Task: estimate the PBE result for AgBr (silver monobromide) [#225].
Answer: volume of the unit cell 202.5 Å³, number of atoms in the cell 8 and volume per atom 25.32 Å³

Q: What does PBEsol give for cubic potassium silver indium chloride K2AgInCl6 [Fm-3m]?
A: The volume of the unit cell (Z = 4) is 1081 Å³.